BaSr₂CaTe₄ (P2/m) was studied in MN15, where its theoretical band-gap energy equals 3.43 eV.

Within HSE06, Ba₂CN₂Br₂ (C2/m) is found to have a theoretical smallest valence-to-conduction band gap at the same k-point of 5.170 eV.

zinc oxide (0001) covered by YRh₅ was studied in r2SCAN with HSE06 band edges (remark: this method failed its lab check), where its Ec − EF at the interface equals -0.56 eV and its EF − Ev at the interface equals 3.06 eV.

Within r2SCAN+rVV10, the potassium bromide (110)–barium(110) interface is found to have an equilibrium interface separation deq of 3.06 Å.

Ag₂MgPdF₆ (C2/m) was studied in r²SCAN, where its mean Bader charge on silver atoms equals 0.78 e, its mean Bader charge on magnesium atoms equals 1.79 e, its mean Bader charge on palladium atoms equals 1.13 e and its mean Bader charge on fluorine atoms equals -0.75 e.

Within r2SCAN+rVV10, P6/mmm YCu5(0001) on Fd-3m LaNi2(111) is found to have a shortest distance across the interface of 2.43 Å and a ΔΦ (film relative to the substrate) of 1.15 eV.

Hole carriers in Cd₃ZnTe₄ (P4̄3m) was studied in HSE06 + spin-orbit coupling, where its Seebeck coefficient α for a doping density of 1e+18/cm³ at 600 K equals 563 μV/K, its Seebeck coefficient α for a doping density of 1e+19/cm³ at 600 K equals 366 μV/K, its Seebeck coefficient α for a doping density of 1e+20/cm³ at 600 K equals 181 μV/K and its Seebeck coefficient α for a doping density of 1e+21/cm³ at 600 K equals 61 μV/K.

Hole carriers in MgBeSi₂As₄ (I4̄) was studied in r2SCAN + spin-orbit coupling, where its Seebeck coefficient α for a doping density of 1e+18/cm³ at 900 K equals 694 μV/K, its Seebeck coefficient α for a doping density of 1e+19/cm³ at 900 K equals 497 μV/K, its Seebeck coefficient α for a doping density of 1e+20/cm³ at 900 K equals 305 μV/K and its Seebeck coefficient α for a doping density of 1e+21/cm³ at 900 K equals 145 μV/K.